Calculated properties

r2SCAN, with faces that PET-OMat relaxed and DFT didn't gives BaPtAs [P-6m2] an energy of formation for a particle size of 5 nm, from surface slabs optimised solely by an ML potential of -1.035 eV atom⁻¹.
r2SCAN, with faces that PET-OMat relaxed and DFT didn't predicts that monoclinic Ba$_{4}$Gd$_{2}$Co$_{2}$O$_{11}$ [C2, no. 5] has an energy of formation for a particle size of 5 nm, from surface slabs optimised solely by an ML potential of -2.538 eV atom⁻¹.